Calculated properties

At the HSE level, CoNbO4 (C2/m, monoclinic) (temperature: 300) shows a lattice thermal conductivity along c at 300 K by the Boltzmann equation in HSE06 of 25.21 W/(m K).
According to HSE, LiAlGeSi6As2 (P3m1) (temperature: 300) has a lattice thermal conductivity along c at 300 K by the Boltzmann equation in HSE06 of 3.14 W/(m K).